{"formula": "non-crystalline Ge0.32Te0.68", "xc": "r2SCAN+rVV10", "remark": "a learned potential made the glass; this method failed its lab check; its conductivities tend to be low", "thermal conductivity at 100 K from Allen-Feldman theory [W/(m·K)]": 0.130, "thermal conductivity at 150 K from Allen-Feldman theory [W/(m·K)]": 0.135, "thermal conductivity at 200 K from Allen-Feldman theory [W/(m·K)]": 0.137, "thermal conductivity at 250 K from Allen-Feldman theory [W/(m·K)]": 0.138, "thermal conductivity at 400 K from Allen-Feldman theory [W/(m·K)]": 0.139, "thermal conductivity at 500 K from Allen-Feldman theory [W/(m·K)]": 0.139}
{"formula": "monoclinic Hg6ZnSe3Te4", "sg": "Cm", "xc": "r²SCAN", "lattice parameter along the a axis [Å]": 7.760, "unit-cell edge length b [Å]": 4.480, "c lattice constant [Å]": 25.84}
{"formula": "wurtzite GaN", "case": "H interstitial paired with a H interstitial (H_i–H_i)", "xc": "HSE06", "complex binding energy (energy cost of separating the pair) for p-type limit, EF = Ev [eV]": -0.28, "complex binding energy (energy cost of separating the pair) for EF = Ev + Eg/2 [eV]": -0.28, "complex binding energy (energy cost of separating the pair) for n-type limit, EF = Ec [eV]": 1.04, "complex binding energy (energy cost of separating the pair) for neutral defects [eV]": 2.51}
{"formula": "weberite Ca2Sb2O7", "xc": "DD-r2SCANH with spin-orbit coupling", "DD-r²SCANH direct–fundamental gap difference Eg,dir − Eg [eV]": 0.31}
{"formula": "hexagonal V4ZnGaC2", "sg": "P-6m2", "xc": "r²SCAN", "CIELAB lightness L*": 77, "CIELAB a* (+ red, − green)": -3, "CIELAB yellow-blue coordinate b*": 1, "C*ab": 3}
{"formula": "tetragonal B5N2P2As", "sg": "I-4m2", "case": "at 2.5 GPa", "xc": "GFN1-xTB (tight binding)", "cell volume per atom [Å3/atom]": 9.6}
{"formula": "La2AgZn7", "sg": "P-4m2", "xc": "r²SCAN", "unscreened Drude plasma energy [eV]": 4.18, "smallest principal Drude plasma energy ħω_p [eV]": 3.53, "lowest plasmon frequency [eV]": 12.17, "plasmonic FOM (−Re ε/Im ε) at 633 nm": 0.60, "solar energy absorption of an opaque layer [%]": 32, "visible transmittance T_vis at a film thickness of 10 nm [%]": 29}
{"formula": "RuPt5", "sg": "P4/mmm", "xc": "r2SCAN+D3(BJ)", "ΔHf [eV/atom]": -0.01}